Simulation summary

r²SCAN gives AgAl5Zn6 in C2/m a L* value of 91, an a* value of 2, a color parameter b* of -1 and a metric chroma C*ab of 2.